| compound | space group | system | functional | remark | result |
|---|---|---|---|---|---|
| amorphous Si53Mg39B8 oxynitride with 15% N | - | - | r2SCAN+rVV10 | a learned potential made the glass | vibrational entropy at 300 K 1.68 k_B per atom; zero-point energy 97.4 meV/atom |
| cubic Na$_2$LiNiH$_6$ | Fm-3m, No. 225 | P = 6 GPa | PBEsol+DMFT | - | electronic heat capacity coefficient γ 6.09 mJ/(mol K²) |